DFT results

Calculations on Zr5MnSb2 in I4/mcm with SevenNet-0 (machine-learned potential) yield an elastic stiffness c44 of 23.50 GPa, a Poisson's ratio (Voigt–Reuss–Hill average) of 0.362, a speed of sound (longitudinal, polycrystalline) of 4.372 km s⁻¹, a polycrystalline shear wave velocity of 2.032 km s⁻¹ and a Debye temperature from elastic constants of 245.6 K. With DFT-LDA, we obtain for cubic Cs2KAlH6 in #225 an elastic stiffness c44 of 18.60 GPa, a Poisson's ratio (Voigt–Reuss–Hill average) of 0.213, a speed of sound (longitudinal, polycrystalline) of 3.911 km s⁻¹, a polycrystalline shear wave velocity of 2.363 km s⁻¹ and a Debye temperature from elastic constants of 310.9 K. With SevenNet-0 (machine-learned potential), we obtain for hexagonal BaHTeI in #186 an elastic stiffness c44 of 5.08 GPa and a Poisson's ratio (Voigt–Reuss–Hill average) of 0.345. With EAM (force field), we obtain for trigonal ZrNiAuAl in #164 an elastic stiffness c44 of 23.76 GPa, a Poisson's ratio (Voigt–Reuss–Hill average) of 0.449, a speed of sound (longitudinal, polycrystalline) of 3.778 km s⁻¹, a polycrystalline shear wave velocity of 1.151 km s⁻¹ and a Debye temperature from elastic constants of 149.6 K.